Simulation summary

Formula & Space group & Case & Theory & Calculated VBM–CBM gap [eV] & measured \\
\hline
tetragonal ScSe2Zn & P4/mmm, No. 123 & in the MgScSe2 lattice & LDA & 0.00 & - \\
hexagonal lanthanum lutetium oxide (LaLuO3) & P6_3/mmc, No. 194 & in the LaScO3 lattice & HSE06 & 4.76 & unstrained LaLuO3 (perovskite, Pnma): optical gap 5.6 eV \\
cubic NiSc & Pm-3m, No. 221 & - & HSE06 & 0.00 & - \\
Y2CdCu & P4/mmm & - & HSE06 & 0.00 & - \\